orthorhombic Al1 La1 O3 (space group #74) / DFT-PBE / unit cell volume 222.7 Å³ / number of formula units Z 4
tetragonal Mo1 Ni3 (space group #123) / DFT (r2SCAN) (remark: doubtful) / unit cell volume (4 atoms) 47.15 Å³ / volume per atom 11.79 Å³
orthorhombic SmMnO3 / r²SCAN+U / unit cell volume (20 atoms) 236.2 Å³ / volume per atom 11.81 Å³
FeCo2Pt5Ni2 (space group P2/m) / EAM (force field) / unit cell volume (Z = 1) 127.6 Å³
hexagonal Ga1 Ru1 U1 (space group #189) / DFT (r2SCAN) / volume of the conventional unit cell 164.8 Å³ / number of atoms in the cell 9
rhombohedral Hg1 Se2 Zn1 (space group #160) / rev-vdW-DF2 / cell volume (hexagonal axes) 317.2 Å³ / number of formula units Z 3
rhombohedral Ge3 Sn1 Te4 (space group #166) / r²SCAN+rVV10 / unit cell volume (hexagonal axes) 1443 Å³ / number of formula units Z 6
Sr3Ca4Sn4 (space group Immm) / DFT (r2SCAN) / cell volume V (Z = 2) 762.7 Å³ / volume per atom 34.67 Å³
ZrTiS3Se (space group P3m1) / rev-vdW-DF2 / cell volume V 128.4 Å³ / number of atoms in the cell 6 / volume per atom 21.39 Å³
monoclinic Cu1 Li4 Mn3 O16 P4 (space group #6) / r²SCAN+U / cell volume V (Z = 1) 296.0 Å³
tetragonal Cu1 In1 Te2 (space group #122) / DFT-PBEsol / unit cell volume (Z = 4) 473.0 Å³
Cd2As3I (space group C2/c) / MACE-MPA-0 (machine-learned potential) / unit cell volume 677.5 Å³ / number of formula units Z 4 / volume per atom 28.23 Å³